compound & symmetry & system & theory & result \\
\hline
rhombohedral Cr$_{3}$Se$_{8}$ & R$\bar{3}$, rhombohedral & neutral selenium on the chromium site (SeCr), 33-atom cell & HSE06 hybrid DFT & net spin moment of the cell 20.17 μB; largest spin moment on one atom 3.043 μB \\
β-germanium nitride & - & (0001) facet, terminated by Ge$_{3}$N$_{4}$ over Ge$_{3}$N$_{4}$ & r2SCAN meta-GGA & outer atoms move out from slab middle (Ge) -0.19 Å \\